Computed values

At the r2SCAN+U, scaled to measurement level, Ca4O9Ta2 (P-3c1) shows a Mn²⁺ emission energy (r2SCAN+U) of 1.98 eV.